Calculated properties

r2SCAN with HSE06 band edges gives C on N's site in Zn2SnSiN4 (space group Pmn21) (site 4b at 0.22 0.82 0.89) a zero-phonon line energy E_ZPL for capture of an electron by the defect with charge 0 of 1.29 eV, a relaxation energy E_rel (electron capture, initial charge 0) of 0.49 eV, a mean energy of the phonons coupled to electron capture by a center of charge 0 of 63 meV, a Huang–Rhys factor (lower bound) for electron capture in the 0 charge state of 7.9, a classical barrier for electron capture by multiphonon emission at a center of charge 0 of 0.32 eV and an emission peak energy for radiative electron capture in charge state 0 of 0.80 eV.
r2SCAN with HSE06 band edges gives a Rb antisite on the Li site in Rb<sub>2</sub>Li<sub>2</sub>SiO<sub>4</sub> (space group #2) (Wyckoff position 2i (0.2, 0.59, 0.42)) a zero-phonon line energy E_ZPL for capture of an electron by the defect with charge +1 of 4.45 eV, a relaxation energy E_rel (electron capture, initial charge +1) of 1.46 eV, a mean energy of the phonons coupled to electron capture by a center of charge +1 of 62 meV, a classical barrier for electron capture by multiphonon emission at a center of charge +1 of 1.52 eV, an emission peak energy for radiative electron capture in charge state +1 of 2.99 eV and a PL FWHM (300 K, electron capture, initial charge +1) of 0.78 eV.
r2SCAN+rVV10 with HSE06 band edges gives Co on In's site in Ba2BiInS5 (space group Cmc21) (remark: further charges may be stable) a zero-phonon line energy E_ZPL for capture of an electron by the defect with charge 0 of 1.50 eV and a mean energy of the phonons coupled to electron capture by a center of charge 0 of 31 meV.
r2SCAN with HSE06 band edges predicts that the point defect Mg_Al in lanthanum aluminum oxide La4Al2O9 (space group P21/c) (site 4e at 0.15 0.19 0.62) (remark: further charges may be stable) has a zero-phonon line energy E_ZPL for capture of an electron by the defect with charge 0 of 4.51 eV, a relaxation energy E_rel (electron capture, initial charge 0) of 1.33 eV, a mean energy of the phonons coupled to electron capture by a center of charge 0 of 51 meV, a Huang–Rhys factor (lower bound) for electron capture in the 0 charge state of 26.0, a classical barrier for electron capture by multiphonon emission at a center of charge 0 of 1.91 eV and an emission peak energy for radiative electron capture in charge state 0 of 3.19 eV.
r2SCAN with HSE06 band edges gives the point defect Hf_Ca in calcium hafnium oxide Ca6HfO8 (space group Fm-3m) a ZPL energy for hole capture by the +1 charge state of 5.03 eV, a Franck–Condon shift for hole capture at charge +1 of 0.78 eV, a mean energy of the phonons coupled to hole capture by a centre of charge +1 of 64 meV, a lower bound on the Huang–Rhys factor S for hole capture in charge state +1 of 12.1, a classical barrier height Eb for nonradiative h⁺ capture at q = +1 of 5.79 eV and an emission peak energy for radiative hole capture in charge state +1 of 4.25 eV.
r2SCAN with HSE06 band edges predicts that the point defect C_O in anticotunnite Li2O (remark: further charges may be stable) has a zero-phonon line energy E_ZPL for capture of an electron by the defect with charge 0 of 3.76 eV, a relaxation energy E_rel (electron capture, initial charge 0) of 1.16 eV, a mean energy of the phonons coupled to electron capture by a center of charge 0 of 75 meV, a Huang–Rhys factor (lower bound) for electron capture in the 0 charge state of 15.5 and an emission peak energy for radiative electron capture in charge state 0 of 2.60 eV.
r2SCAN with HSE06 band edges gives Pr vacancy in Pr5Si2O8(SeO3)3F (space group P-1) (site 2i at 0.35 0.47 0.26) (remark: further charges may be stable) a zero-phonon line energy E_ZPL for capture of an electron by the defect with charge -2 of 3.36 eV, a relaxation energy E_rel (electron capture, initial charge -2) of 1.28 eV, a mean energy of the phonons coupled to electron capture by a center of charge -2 of 65 meV, a Huang–Rhys factor (lower bound) for electron capture in the -2 charge state of 19.6, a classical barrier for electron capture by multiphonon emission at a center of charge -2 of 0.85 eV and an emission peak energy for radiative electron capture in charge state -2 of 2.08 eV.
r2SCAN with HSE06 band edges gives the point defect Ni_Ge in K2NiF4-type Ca2GeO4 (space group I4/mmm) (remark: further charges may be stable) a ZPL energy for hole capture by the -2 charge state of 2.63 eV, a Franck–Condon shift for hole capture at charge -2 of 1.10 eV, a mean energy of the phonons coupled to hole capture by a centre of charge -2 of 73 meV, a lower bound on the Huang–Rhys factor S for hole capture in charge state -2 of 15.2, a classical barrier height Eb for nonradiative h⁺ capture at q = -2 of 0.52 eV and an emission peak energy for radiative hole capture in charge state -2 of 1.52 eV.
r2SCAN with HSE06 band edges predicts that the point defect V_Mg in Mg3SeS2 (space group Immm) (site 2a at 0 0 0) (remark: further charges may be stable) has a zero-phonon line energy E_ZPL for capture of an electron by the defect with charge -1 of 2.32 eV, a relaxation energy E_rel (electron capture, initial charge -1) of 0.62 eV, a mean energy of the phonons coupled to electron capture by a center of charge -1 of 36 meV, a Huang–Rhys factor (lower bound) for electron capture in the -1 charge state of 17.1, a classical barrier for electron capture by multiphonon emission at a center of charge -1 of 1.16 eV and an emission peak energy for radiative electron capture in charge state -1 of 1.70 eV.
DD-RSH-CAM predicts that the point defect Ru_i in monoclinic ZrO2 (remark: further charges may be stable) has a ZPL energy for hole capture by the +1 charge state of 3.49 eV, a Franck–Condon shift for hole capture at charge +1 of 1.57 eV, a mean energy of the phonons coupled to hole capture by a centre of charge +1 of 45 meV, a classical barrier height Eb for nonradiative h⁺ capture at q = +1 of 0.58 eV, an emission peak energy for radiative hole capture in charge state +1 of 1.92 eV and a full width at half maximum of the emission band at 300 K for hole capture at charge +1 of 0.75 eV.
r2SCAN with HSE06 band edges gives the point defect O_i in orthorhombic Ba2In2O5 (remark: further charges may be stable) a zero-phonon line energy E_ZPL for capture of an electron by the defect with charge -1 of 1.18 eV, a relaxation energy E_rel (electron capture, initial charge -1) of 0.98 eV, a mean energy of the phonons coupled to electron capture by a center of charge -1 of 41 meV, a Huang–Rhys factor (lower bound) for electron capture in the -1 charge state of 24.2 and a classical barrier for electron capture by multiphonon emission at a center of charge -1 of 0.01 eV.
HSE06 predicts that the point defect Bi_Ga in zinc indium gallium oxide ZnInGaO4 (space group R3m) (remark: further charges may be stable) has a zero-phonon line energy E_ZPL for capture of an electron by the defect with charge +1 of 1.57 eV, a relaxation energy E_rel (electron capture, initial charge +1) of 0.80 eV, a mean energy of the phonons coupled to electron capture by a center of charge +1 of 72 meV, a Huang–Rhys factor (lower bound) for electron capture in the +1 charge state of 11.2, a classical barrier for electron capture by multiphonon emission at a center of charge +1 of 0.19 eV and an emission peak energy for radiative electron capture in charge state +1 of 0.78 eV.
r2SCAN with HSE06 band edges predicts that the point defect V_P in zinc blende AlP (space group F-43m) has a ZPL energy for hole capture by the 0 charge state of 1.80 eV, a Franck–Condon shift for hole capture at charge 0 of 0.38 eV, a mean energy of the phonons coupled to hole capture by a centre of charge 0 of 33 meV, a lower bound on the Huang–Rhys factor S for hole capture in charge state 0 of 11.5, a classical barrier height Eb for nonradiative h⁺ capture at q = 0 of 1.35 eV and an emission peak energy for radiative hole capture in charge state 0 of 1.42 eV.
r2SCAN with HSE06 band edges gives the point defect O_i in Ag2VO2(AsO4) (space group P-1) a ZPL energy for hole capture by the -1 charge state of 1.56 eV, a Franck–Condon shift for hole capture at charge -1 of 0.91 eV, an emission peak energy for radiative hole capture in charge state -1 of 0.66 eV and a full width at half maximum of the emission band at 300 K for hole capture at charge -1 of 0.52 eV.
r2SCAN with HSE06 band edges gives the point defect Al_Si in X1 phase Y2SiO5 (remark: further charges may be stable) a zero-phonon line energy E_ZPL for capture of an electron by the defect with charge 0 of 5.26 eV, a relaxation energy E_rel (electron capture, initial charge 0) of 1.19 eV, a mean energy of the phonons coupled to electron capture by a center of charge 0 of 68 meV, a Huang–Rhys factor (lower bound) for electron capture in the 0 charge state of 17.5, a classical barrier for electron capture by multiphonon emission at a center of charge 0 of 3.48 eV and an emission peak energy for radiative electron capture in charge state 0 of 4.07 eV.
HSE06 gives the point defect H_i in zircon-type ScVO4 (space group I41/amd) (remark: further charges may be stable) a ZPL energy for hole capture by the 0 charge state of 3.10 eV, a Franck–Condon shift for hole capture at charge 0 of 1.29 eV, a mean energy of the phonons coupled to hole capture by a centre of charge 0 of 86 meV, a lower bound on the Huang–Rhys factor S for hole capture in charge state 0 of 14.9, a classical barrier height Eb for nonradiative h⁺ capture at q = 0 of 0.63 eV and an emission peak energy for radiative hole capture in charge state 0 of 1.81 eV.
r2SCAN+rVV10 with HSE06 band edges predicts that the point defect N_Se in InSbSe (space group Pm) (site 1a at 0.6 0 0.86) has a zero-phonon line energy E_ZPL for capture of an electron by the defect with charge 0 of 1.09 eV, a relaxation energy E_rel (electron capture, initial charge 0) of 0.12 eV, an emission peak energy for radiative electron capture in charge state 0 of 0.97 eV and a PL FWHM (300 K, electron capture, initial charge 0) of 0.18 eV.
HSE06 predicts that the point defect Be_Si in α-Si3N4 (site 6c at 0.09 0.83 0.29) (remark: further charges may be stable) has a zero-phonon line energy E_ZPL for capture of an electron by the defect with charge -1 of 4.49 eV, a relaxation energy E_rel (electron capture, initial charge -1) of 0.94 eV, a mean energy of the phonons coupled to electron capture by a center of charge -1 of 94 meV, a Huang–Rhys factor (lower bound) for electron capture in the -1 charge state of 10.0, a classical barrier for electron capture by multiphonon emission at a center of charge -1 of 3.35 eV and an emission peak energy for radiative electron capture in charge state -1 of 3.55 eV.
r2SCAN with HSE06 band edges gives Se on Br's site in Ba2(BO3)Br (space group P-3m1) (remark: further charges may be stable) a zero-phonon line energy E_ZPL for capture of an electron by the defect with charge 0 of 3.50 eV, a relaxation energy E_rel (electron capture, initial charge 0) of 0.72 eV, a mean energy of the phonons coupled to electron capture by a center of charge 0 of 33 meV, a Huang–Rhys factor (lower bound) for electron capture in the 0 charge state of 22.0, a classical barrier for electron capture by multiphonon emission at a center of charge 0 of 2.69 eV and an emission peak energy for radiative electron capture in charge state 0 of 2.78 eV.
r2SCAN+rVV10 with HSE06 band edges gives the point defect H_i in bismuth gallium telluride BiGaTe (space group Cm) a zero-phonon line energy E_ZPL for capture of an electron by the defect with charge 0 of 1.14 eV and a relaxation energy E_rel (electron capture, initial charge 0) of 1.22 eV.
r2SCAN with HSE06 band edges gives interstitial O in brownmillerite Sr2In2O5 (space group Ima2) (remark: further charges may be stable) a zero-phonon line energy E_ZPL for capture of an electron by the defect with charge -1 of 1.30 eV, a relaxation energy E_rel (electron capture, initial charge -1) of 1.15 eV, a mean energy of the phonons coupled to electron capture by a center of charge -1 of 44 meV, a Huang–Rhys factor (lower bound) for electron capture in the -1 charge state of 26.3 and a classical barrier for electron capture by multiphonon emission at a center of charge -1 of 0.00 eV.
r2SCAN with HSE06 band edges predicts that the point defect Pm_Ba in BaWO4-II (site 4e at 0.5 0.56 0.85) (remark: further charges may be stable) has a ZPL energy for hole capture by the 0 charge state of 4.09 eV, a Franck–Condon shift for hole capture at charge 0 of 1.03 eV, a mean energy of the phonons coupled to hole capture by a centre of charge 0 of 77 meV, a lower bound on the Huang–Rhys factor S for hole capture in charge state 0 of 13.5, a classical barrier height Eb for nonradiative h⁺ capture at q = 0 of 2.27 eV and an emission peak energy for radiative hole capture in charge state 0 of 3.06 eV.
r2SCAN with HSE06 band edges gives the point defect Sr_Bi in strontium bismuth oxide Sr2Bi2O5 (space group P21/m) (site 2e at 0.62 0.25 0.04) (remark: further charges may be stable) a zero-phonon line energy E_ZPL for capture of an electron by the defect with charge 0 of 2.22 eV, a relaxation energy E_rel (electron capture, initial charge 0) of 0.83 eV, a mean energy of the phonons coupled to electron capture by a center of charge 0 of 35 meV, a Huang–Rhys factor (lower bound) for electron capture in the 0 charge state of 23.7, a classical barrier for electron capture by multiphonon emission at a center of charge 0 of 0.58 eV and an emission peak energy for radiative electron capture in charge state 0 of 1.39 eV.
r2SCAN with HSE06 band edges predicts that the point defect Se_Ga in zinc gallium selenide ZnGa2Se4 (space group P-42m) has a ZPL energy for hole capture by the -1 charge state of 1.27 eV, a Franck–Condon shift for hole capture at charge -1 of 0.33 eV, a mean energy of the phonons coupled to hole capture by a centre of charge -1 of 18 meV, a classical barrier height Eb for nonradiative h⁺ capture at q = -1 of 0.66 eV, an emission peak energy for radiative hole capture in charge state -1 of 0.94 eV and a full width at half maximum of the emission band at 300 K for hole capture at charge -1 of 0.31 eV.